First-principles data

K6H2Cl3F (C2/m) by r2SCAN+rVV10 → F 2p orbital occupancy per atom 5.8, band center ε_2p − E_VBM of occupied F states -2.92 eV
Ni10LaSr (Pmmm) by r2SCAN+SOC → MAE/V 0.47 MJ/m³, magneto-crystalline anisotropy energy E_MCA 0.049 meV per magnetic atom, anisotropy field 4.0 T, magnetic hardness parameter κ 2.64, upper limit of the energy product 17 kJ/m³, spin magnetization μ₀M 0.29 T
alpha-AlF3, vacancy on the F sublattice by DD-RSH-CAM → charge-state transition level (+/0) referenced to the VBM 10.91 eV, charge-state transition level (+/0) under the CBM 4.73 eV, charge-state transition level (0/−) referenced to the VBM 11.32 eV, charge-state transition level (0/−) under the CBM 4.31 eV
ThFeF6 (I4/mmm) by r2SCAN+U → m* of holes parallel to the (001) plane 17 m_e